{"formula": "Ti4Ni2N", "sg": "#227", "xc": "r2SCAN meta-GGA", "CIE 1976 lightness": 74, "CIE 1976 a* coordinate": 2, "colour coordinate b*": -8, "C*": 8}
{"formula": "Ti8Zn2C3N3", "sg": "#164", "xc": "r2SCAN meta-GGA", "CIE 1976 lightness": 76, "CIE 1976 a* coordinate": 3, "colour coordinate b*": 2, "C*": 4}
{"formula": "Gd2RuOsP2O2", "sg": "P-4m2", "xc": "r2SCAN meta-GGA", "CIE 1976 lightness": 71, "CIE 1976 a* coordinate": 1, "colour coordinate b*": 6, "C*": 6}
{"formula": "Ti2WRu", "sg": "P4/mmm", "xc": "r2SCAN meta-GGA", "CIE 1976 lightness": 79, "CIE 1976 a* coordinate": 0.00, "colour coordinate b*": 1, "C*": 1}
{"formula": "Ir2In2Ga", "sg": "#72", "xc": "r2SCAN meta-GGA", "CIE 1976 lightness": 72, "CIE 1976 a* coordinate": 1, "colour coordinate b*": 5, "C*": 5}
{"formula": "Mg2NbRh4In", "sg": "P4/mmm", "xc": "r2SCAN meta-GGA", "CIE 1976 lightness": 79, "CIE 1976 a* coordinate": 0.00, "colour coordinate b*": 1, "C*": 1}
{"formula": "HfRh", "sg": "#62", "xc": "r2SCAN meta-GGA", "CIE 1976 lightness": 75, "CIE 1976 a* coordinate": 2, "colour coordinate b*": -1, "C*": 2}
{"formula": "CaZrRh2", "sg": "#123", "xc": "r2SCAN meta-GGA", "CIE 1976 lightness": 73, "CIE 1976 a* coordinate": 1, "colour coordinate b*": 10, "C*": 10}
{"formula": "BaPtP", "sg": "P21/c", "xc": "r²SCAN+rVV10", "CIE 1976 lightness": 70, "CIE 1976 a* coordinate": 3, "colour coordinate b*": 7, "C*": 8}
{"formula": "Mg2Ag6Zn", "sg": "#136", "xc": "r2SCAN meta-GGA", "CIE 1976 lightness": 90, "CIE 1976 a* coordinate": 7, "colour coordinate b*": 10, "C*": 12}
{"formula": "Cr2Ni3Rh3", "sg": "#47", "xc": "r2SCAN meta-GGA", "CIE 1976 lightness": 87, "CIE 1976 a* coordinate": -1, "colour coordinate b*": -1, "C*": 2}
{"formula": "Pd3CuAl4", "sg": "P4/mmm", "xc": "r2SCAN meta-GGA", "CIE 1976 lightness": 73, "CIE 1976 a* coordinate": 6, "colour coordinate b*": -1, "C*": 6}